the tetragonal CdGeAs2(110)/tetragonal AgAlSe2(110) heterointerface, coincidence cell 3 was studied in r2SCAN+rVV10 with HSE06 band edges (remark: this method missed its lab check), where its valence offset (film less substrate) equals 1.14 eV and its conduction offset (film less substrate) equals -0.72 eV.

Within r2SCAN+rVV10, Ba3P2O2S6 in P-3m1 is found to have an energy of formation of -1.9 eV/atom.

Within r2SCAN, a neutral interstitial oxygen atom (O_{i}) in Ta5WMo6 in Immm (vs. pure elements, 24 atoms/cell) is found to have a defect formation energy of -1.3 eV.

Within r2SCAN+rVV10, LiAgIn2I4 in P2/m is found to have a volume of 33 Å³/atom.

Li4RaSb2 in R-3m (ε_biax = -0.5% in the (0001) plane) was studied in PET-MAD-S 1.6 (machine-learned potential), where its lowest optical phonon at the zone centre (negative if imaginary) equals 45.60 cm⁻¹.

K3PaV2O8 in C2/m was studied in r2SCAN, where its nearest neighbours (V–O) equals 1.65 Å, its nearest neighbours (Pa–O) equals 2.14 Å and its nearest neighbours (K–O) equals 2.56 Å.

CuMnO3F in C2/m was studied in r2SCAN+U, where its resistivity times mean free path along worst axis equals 218 ×10⁻¹⁶ Ω m² and its spin polarisation of current equals 100 %.

La4PtIn in F-43m was studied in r2SCAN, where its electrons per atom (filled shells, In 5s) equals 1.2, its band centre from the Fermi level (filled shells, In 5s) equals -5.36 eV, its electrons per atom (filled shells, In 5p) equals 2.1 and its band centre from the Fermi level (filled shells, In 5p) equals -1.73 eV.

Within r2SCAN, Sr7NiRh8Te8O48 in P1 is found to have a density of 5.42 g/cm³, an energy above competing phases of 34 meV/atom and a cohesive energy of 4.51 eV/atom.

a NiAs-type RhTe(10-10)/cubic GeTe(100) junction was studied in r2SCAN+rVV10 (remark: this method failed a lab check: work of separation), where its work of separation equals 0.49 J/m².

K2Ag2MgCl6 in R-3m was studied in r2SCAN+rVV10, where its electron density of states mass equals 0.41 m_e, its effective density of conduction states at 300 K equals 6.5e+18 per cm³, its distance to the next conduction band equals 1.04 eV, its hole mass equals 2.8 m_e, its hole density of states mass equals 10 m_e and its effective density of valence states at 300 K equals 8.2e+20 per cm³.

Pd3Ag2Ga in Cmmm was studied in r2SCAN, where its unscreened plasma energy of free electrons equals 5.57 eV, its least unscreened plasma energy over polarisations equals 4.82 eV, its plasmonic quality −ε1/ε2 at 633 nm equals 0.54, its sunlight absorbed by an opaque piece equals 34 %, its daylight through a 10 nm film equals 31 % and its width of hyperbolic range equals 0.00 eV.

Antisite selenium on the cadmium sublattice (Se_{Cd}) in ordered CdTe0.75Se0.25 in P-43m (in the growth regime where the defect forms most readily) was studied in r2SCAN+rVV10 with HSE06 band edges, where its formation energy with Fermi level at valence band top (charge +2) equals 1.59 eV, its formation energy with Fermi level at valence band top (charge +1) equals 1.57 eV, its formation energy with Fermi level at valence band top (charge 0) equals 1.76 eV, its formation energy with Fermi level at valence band top (charge -1) equals 3.27 eV and its formation energy with Fermi level at valence band top (charge -2) equals 4.47 eV.

Sr2GeS4 in Pnma was studied in HSE06, where its computed least direct gap equals 3.31 eV and its computed band gap with spin-orbit coupling equals 3.30 eV.

V3MnAl2 in P4mm was studied in r2SCAN, where its states at the Fermi level per eV per atom of its element (V 3d) equals 0.59, its states at the Fermi level per eV per atom of its element (Mn 3d) equals 0.13 and its states at the Fermi level per eV per atom of its element (Al 3p) equals 0.091.

Fe5Co4Ge in C2/m was studied in r2SCAN, where its bulk modulus equals 185 GPa.

Ba2AlBiSb in Pmmn was studied in r2SCAN+rVV10, where its resistivity times mean free path along worst axis equals 233 ×10⁻¹⁶ Ω m² and its spin polarisation of current equals -3 %.

LaRh6Ge3As in P-6m2 was studied in r2SCAN, where its nearest neighbours (Rh–As) equals 2.47 Å, its nearest neighbours (Rh–Ge) equals 2.49 Å and its nearest neighbours (La–Ge) equals 3.15 Å.

Within r2SCAN+rVV10, ordered Hf0.5Zr0.5STe in P-3m1 is found to have a lattice constant a of 3.794 Å, a lattice constant c of 12.73 Å, a density of 6.166 g/cm³, a mean distance to the nearest neighbour of 2.724 Å, a shortest distance from Hf to its first shell of neighbours of 2.852 Å and a longest distance from Hf to its first shell of neighbours of 2.852 Å.

LaScIr2Al in I-4m2 was studied in r2SCAN, where its colour CIELAB (L*) equals 75, its colour CIELAB (a*) equals -1, its colour CIELAB (b*) equals -3 and its colour CIELAB (C*) equals 3.

A germanium-for-phosphorus substitution (Ge_{P}) in pyrite-type PtP2 in Pa-3 was studied in r2SCAN with HSE06 band edges, where its transition level above valence band (0/-1) equals 0.01 eV and its transition level below conduction band (0/-1) equals 1.67 eV.

BaLa4Ag5 in P4/mmm was studied in r2SCAN, where its volume equals 29 Å³/atom.

Within r2SCAN, Ta6NbGa in Pm-3 is found to have an absorption of a small sphere in water (400 to 700 nm) of 13 μm²/μm³ and an absorption of a small sphere in water (700 to 1350 nm) of 3.2 μm²/μm³.

Y3Si2 in P4/mbm was studied in r2SCAN, where its shear modulus equals 57.0 GPa, its Young's modulus equals 138 GPa, its Poisson ratio equals 0.21, its density equals 4.49 g/cm³, its hydrostatic bulk modulus equals 78.9 GPa and its universal anisotropy index equals 0.12.

Electron transport in CdCON2H4Cl2 in P-1 was studied in HSE06 + spin-orbit coupling, where its Seebeck coefficient at 900 K (doping 1e+18 per cm³) equals -571 μV/K, its Seebeck coefficient at 900 K (doping 1e+19 per cm³) equals -374 μV/K, its Seebeck coefficient at 900 K (doping 1e+20 per cm³) equals -186 μV/K and its Seebeck coefficient at 900 K (doping 1e+21 per cm³) equals -43 μV/K.

Migration of the zinc interstitial in zinc-blende AlAs (q = 0) was studied in RPA+ on r2SCAN's orbitals, where its migration barrier (in all three dimensions) equals 1.04 eV.

Within r2SCAN with HSE06 band edges, a dysprosium-for-calcium substitution (Dy_{Ca}) in Ca9CdO10 in C2/m (Wyck. 4h, x/a = 0, y/b = 0.3, z/c = 0.5, allowed chemical potentials that minimize the defect's E_f) (remark: further charges may be stable) is found to have a formation energy with Fermi level at valence band top (charge +1) of -2.50 eV and a formation energy with Fermi level at valence band top (charge -1) of 7.13 eV.

a kagome CoSn(10-10)/tetragonal AlGaAs2(001) [zincblende (100)] junction was studied in r2SCAN+rVV10 (remark: this method failed a lab check: work of separation), where its work of separation equals 1.60 J/m².

Within MS2, SrRhAl4Si2 in P4/mmm is found to have a volume of 18 Å³/atom.

Within r2SCAN, Pd2Se3 (0001) in R-3c (5.5-Å-thick slab) is found to have a work function of 5.7 eV.

C6H18Cl2MnN18O4 in P3 was studied in HSE06, where its computed band gap equals 5.1 eV.

O vacancy in B-type Sc2O3 in C2/m (site 4i at 0.03 0 0.66, in the growth that favours it most) was studied in r2SCAN with HSE06 band edges (remark: further charges may be stable), where its formation energy with Fermi level in mid gap equals -1.87 eV.